Computed values

When Co$_8$Pt in I4/mmm, no. 139 (uniaxial [110] strain of -0.5%) is calculated with PBEsol+DMFT, the electronic heat capacity coefficient γ is 112.23 mJ/(mol K²).

When Mo$_3$Al$_4$ in I4/mmm, no. 139 (at the lattice parameters of Fe$_3$Al$_4$) is calculated with PBEsol+DMFT, the electronic heat capacity coefficient γ is 12.691 mJ/(mol K²).

When WRu3Al2 in P4/mmm is calculated with PBEsol+DMFT, the electronic heat capacity coefficient γ is 9.702 mJ/(mol K²).

When Li$_2$RhGa in F$\bar{4}$3m, no. 216 (-2.4% (001) biaxial strain) is calculated with PBEsol+DMFT, the electronic heat capacity coefficient γ is 3.120 mJ/(mol K²).

When Co2Ni in I4/mmm is calculated with PBEsol+DMFT, the electronic heat capacity coefficient γ is 56.55 mJ/(mol K²).

We ran PBEsol+DMFT on Fe$_2$Co$_2$Al$_3$Si in P4/mmm, no. 123 (uniaxial [001] strain of -1%) and found that its electronic heat capacity coefficient γ is 31.880 mJ/(mol K²).

We ran PBEsol+DMFT on VWSiC$_3$ in P3m1, no. 156 and found that its electronic heat capacity coefficient γ is 6.942 mJ/(mol K²).

When V$_3$C$_2$(0001) surface in R$\bar{3}$c, no. 167 (d$_{slab}$ = 4.6 Å) is calculated with PBEsol+DMFT, the electronic heat capacity coefficient γ is 10.345 mJ/(mol K²).

When Ba$_4$Co in Fdd2, no. 43 is calculated with PBEsol+DMFT, the electronic heat capacity coefficient γ is 17.035 mJ/(mol K²).

When Cu$_2$Ta$_3$NbSb$_6$ in Fmm2, no. 42 is calculated with PBEsol+DMFT, the electronic heat capacity coefficient γ is 16.44 mJ/(mol K²).

We ran PBEsol+DMFT on Ti$_2$InGe in P4/mmm, no. 123 and found that its electronic heat capacity coefficient γ is 5.600 mJ/(mol K²).

When ZrCrGe in I4/mmm, no. 139 is calculated with PBEsol+DMFT, the electronic heat capacity coefficient γ is 9.831 mJ/(mol K²).

We ran PBEsol+DMFT on the (110) surface of HfZrRuCo in F-43m (9.0 Å film) and found that its electronic heat capacity coefficient γ is 7.508 mJ/(mol K²).

We ran PBEsol+DMFT on SrNiSi in P4/nmm, no. 129 and found that its electronic heat capacity coefficient γ is 5.226 mJ/(mol K²).

When BaCoO3 in Cmcm is calculated with PBEsol+DMFT, the electronic heat capacity coefficient γ is 65.60 mJ/(mol K²).

We ran PBEsol+DMFT on Ni$_2$Co$_5$Cu in Cmmm, no. 65 (at the lattice parameters of Pt$_2$Co$_5$Cu) and found that its electronic heat capacity coefficient γ is 227.92 mJ/(mol K²).